{"formula": "Co₃Ni₂", "sg": "R3̄m", "xc": "r2SCAN", "mean Bader basin volume (Co) [Å³]": 10.6, "mean Bader basin volume (Ni) [Å³]": 10.7}
{"formula": "TiTaW₆", "sg": "P4/mmm", "xc": "r2SCAN", "mean Bader basin volume (Ti) [Å³]": 9.5, "mean Bader basin volume (Ta) [Å³]": 13.9, "mean Bader basin volume (W) [Å³]": 17.5}
{"formula": "Sn₂Te₃", "sg": "Pnma", "xc": "r2SCAN+rVV10", "mean Bader basin volume (Sn) [Å³]": 26.3, "mean Bader basin volume (Te) [Å³]": 38.3}
{"formula": "Ba₅Bi₄", "sg": "Cmce", "xc": "r2SCAN+rVV10", "mean Bader basin volume (Ba) [Å³]": 31.8, "mean Bader basin volume (Bi) [Å³]": 56.1}
{"formula": "RbVP₂S₇", "sg": "C2", "xc": "r2SCAN+rVV10", "mean Bader basin volume (Rb) [Å³]": 28.3, "mean Bader basin volume (V) [Å³]": 9.9, "mean Bader basin volume (P) [Å³]": 10.2, "mean Bader basin volume (S) [Å³]": 28.9}
{"formula": "BaSrCaSeO₆", "sg": "F4̄3m", "xc": "r2SCAN", "mean Bader basin volume (Ba) [Å³]": 21.4, "mean Bader basin volume (Sr) [Å³]": 17.2, "mean Bader basin volume (Ca) [Å³]": 10.6, "mean Bader basin volume (Se) [Å³]": 6.1, "mean Bader basin volume (O) [Å³]": 13.0}
{"formula": "CaAg₂Ga₅", "sg": "Immm", "xc": "r2SCAN", "mean Bader basin volume (Ca) [Å³]": 15.0, "mean Bader basin volume (Ag) [Å³]": 22.4, "mean Bader basin volume (Ga) [Å³]": 19.0}
{"formula": "K₆BaCl₈", "sg": "Fm3̄m", "xc": "r2SCAN+rVV10", "mean Bader basin volume (K) [Å³]": 21.7, "mean Bader basin volume (Ba) [Å³]": 26.5, "mean Bader basin volume (Cl) [Å³]": 39.2}
{"formula": "RbSeF₆", "sg": "R3̄m", "xc": "r2SCAN", "mean Bader basin volume (Rb) [Å³]": 25.4, "mean Bader basin volume (Se) [Å³]": 7.4, "mean Bader basin volume (F) [Å³]": 16.0}
{"formula": "Ba₃Mg₄Si₄", "sg": "Immm", "xc": "r2SCAN", "mean Bader basin volume (Ba) [Å³]": 27.6, "mean Bader basin volume (Mg) [Å³]": 8.6, "mean Bader basin volume (Si) [Å³]": 42.2}
{"formula": "WPdB", "sg": "Cmcm", "xc": "r2SCAN", "mean Bader basin volume (W) [Å³]": 12.7, "mean Bader basin volume (Pd) [Å³]": 15.4, "mean Bader basin volume (B) [Å³]": 7.5}
{"formula": "AgPSe3", "sg": "C2/m", "xc": "r2SCAN+rVV10", "mean Bader basin volume (Ag) [Å³]": 21.3, "mean Bader basin volume (P) [Å³]": 14.9, "mean Bader basin volume (Se) [Å³]": 27.0}
{"formula": "BaLaZnRuO6", "sg": "I-4", "xc": "r2SCAN", "mean Bader basin volume (Ba) [Å³]": 20.2, "mean Bader basin volume (La) [Å³]": 18.3, "mean Bader basin volume (Zn) [Å³]": 8.3, "mean Bader basin volume (Ru) [Å³]": 9.6, "mean Bader basin volume (O) [Å³]": 11.9}
{"formula": "Ti₂AlSn", "sg": "P4/mmm", "xc": "r2SCAN", "mean Bader basin volume (Ti) [Å³]": 13.2, "mean Bader basin volume (Al) [Å³]": 16.6, "mean Bader basin volume (Sn) [Å³]": 27.1}
{"formula": "V3Ru", "sg": "Cmcm", "xc": "r2SCAN", "mean Bader basin volume (V) [Å³]": 11.1, "mean Bader basin volume (Ru) [Å³]": 19.3}
{"formula": "HgRh₂S₄", "sg": "Fd3̄m", "xc": "r2SCAN", "mean Bader basin volume (Hg) [Å³]": 24.7, "mean Bader basin volume (Rh) [Å³]": 14.3, "mean Bader basin volume (S) [Å³]": 19.9}
{"formula": "Sc2Pd3Zn2", "sg": "C2/m", "xc": "r2SCAN", "mean Bader basin volume (Sc) [Å³]": 10.7, "mean Bader basin volume (Pd) [Å³]": 21.4, "mean Bader basin volume (Zn) [Å³]": 15.3}
{"formula": "Y2Rh4GaSi3", "sg": "P-4m2", "xc": "r2SCAN", "mean Bader basin volume (Y) [Å³]": 14.7, "mean Bader basin volume (Rh) [Å³]": 20.7, "mean Bader basin volume (Ga) [Å³]": 13.7, "mean Bader basin volume (Si) [Å³]": 13.6}
{"formula": "C12H16Cd5Cl2N28O2", "sg": "P-1", "xc": "r2SCAN+rVV10", "mean Bader basin volume (Cd) [Å³]": 15.3, "mean Bader basin volume (C) [Å³]": 7.7, "mean Bader basin volume (O) [Å³]": 12.8, "mean Bader basin volume (N) [Å³]": 13.3, "mean Bader basin volume (H) [Å³]": 6.5, "mean Bader basin volume (Cl) [Å³]": 33.2}
{"formula": "Ca2Ge2Bi", "sg": "Cmmm", "xc": "r2SCAN+rVV10", "mean Bader basin volume (Ca) [Å³]": 15.1, "mean Bader basin volume (Ge) [Å³]": 27.7, "mean Bader basin volume (Bi) [Å³]": 42.6}
{"formula": "Y₆Ni₂Bi", "sg": "Immm", "xc": "r2SCAN", "mean Bader basin volume (Y) [Å³]": 22.4, "mean Bader basin volume (Ni) [Å³]": 28.5, "mean Bader basin volume (Bi) [Å³]": 46.8}
{"formula": "Pt₂Cu₅Au₂", "sg": "C2/m", "xc": "r2SCAN", "mean Bader basin volume (Pt) [Å³]": 17.3, "mean Bader basin volume (Cu) [Å³]": 11.2, "mean Bader basin volume (Au) [Å³]": 17.8}
{"formula": "Ag₈Sn₃", "sg": "C2/m", "xc": "r2SCAN", "mean Bader basin volume (Ag) [Å³]": 18.4, "mean Bader basin volume (Sn) [Å³]": 21.1}
{"formula": "CaAgAu₄In₂", "sg": "R3̄m", "xc": "r2SCAN", "mean Bader basin volume (Ca) [Å³]": 13.4, "mean Bader basin volume (Ag) [Å³]": 16.3, "mean Bader basin volume (Au) [Å³]": 24.4, "mean Bader basin volume (In) [Å³]": 18.5}